Computed values

compound  space group  case  functional  remark  average outward displacement of the defect's nearest neighbors [angstrom]  max. displacement of host atoms [angstrom]
monoclinic NbW3Se6Te2  Pm  neutral Va_W center (site 3 of 3), supercell of 24 atoms  r2SCAN+rVV10  -  0.004  0.365
tetragonal ZrNbZn6  P4/mmm  neutral Va_Zn center (next to 4 Nb and 8 Zn), supercell of 32 atoms  DFT (r2SCAN)  -  -0.019  0.043
monoclinic ordered Ga0.5Al1.5BP3  C2  neutral Al_P center (next to 2 Al and 2 B), supercell of 36 atoms  DFT (r2SCAN)  -  0.050  0.342
orthorhombic HfGeO4 (hafnium germanate)  Cmmm  neutral Hf_Ge center, supercell of 24 atoms  DFT (r2SCAN)  -  0.123  0.150
trigonal In2Ga4N5As  P3  neutral Va_N center (next to 3 Ga and 1 In), supercell of 36 atoms  DFT (r2SCAN)  -  -0.043  0.220
Sr4TiCoO8  Cmmm  neutral O vacancy (next to 1 Co), 28-atom cell  DFT (r2SCAN)  -  0.178  0.209
rhombohedral SrPd2Ga  R-3m  neutral Va_Sr center (16-fold site), supercell of 48 atoms  DFT (r2SCAN)  -  -0.071  1.196
Ti3Pd2Al2  R-3m  neutral Al-on-Ti antisite (next to 6 Al, 4 Pd and 4 Ti), 28-atom cell  DFT (r2SCAN)  -  -0.025  0.309
orthorhombic GeSb2Te4 (GST124)  Pbam  neutral Sb_Ge center, supercell of 28 atoms  r2SCAN+rVV10  -  0.091  0.150
Y10In3Te3  P-62m  neutral In vacancy, 32-atom cell  DFT (r2SCAN)  -  -0.002  0.106
Mg2FeTaO6  R3  neutral O vacancy (site 1 of 2), 40-atom cell  DFT (r2SCAN)  not the ground state  0.120  0.313
monoclinic Ru5Pt7  Cm  neutral Va_Ru center (site 1 of 5), supercell of 36 atoms  DFT (r2SCAN)  -  -0.030  0.115
tetragonal Pd5AuCu2  I4/mmm  neutral Va_Au center, supercell of 32 atoms  DFT (r2SCAN)  -  -0.061  0.087
tetragonal MgRh2Pt  P4/mmm  neutral Va_Rh center, supercell of 32 atoms  DFT (r2SCAN)  -  -0.020  0.101
tetragonal TaW5Mo2  I4/mmm  neutral Va_Mo center, supercell of 32 atoms  DFT (r2SCAN)  -  -0.021  0.027
orthorhombic Sr2Pt4Al3Si  C222  neutral Va_Pt center (site 3 of 3), supercell of 30 atoms  DFT-PBEsol  -  -0.059  0.303
Ca2LaN2  R-3m  neutral La-on-Ca antisite, 35-atom cell  r2SCAN+D3(BJ)  -  -0.123  0.125
RbKNaSb  F-43m  neutral K vacancy, 32-atom cell  DFT (r2SCAN)  -  -0.312  0.739
trigonal HfSn2PtS8  P3m1  neutral Sn_S center (site 7 of 8), supercell of 36 atoms  r2SCAN+rVV10  -  0.087  0.718